Compound	Space group	Functional	Field gradient Vzz (Cu) [×10²¹ V/m²]	Field gradient's asymmetry (Cu)	Quadrupole coupling size (Cu) [MHz]	Highest NQR line (Cu) [MHz]	Field gradient Vzz (Cr) [×10²¹ V/m²]	Field gradient's asymmetry (Cr)
CuCr2(P2O7)2	P21/c, no. 14	r2SCAN+U	-11.5	0.11	61.2	30.7	1.40	0.26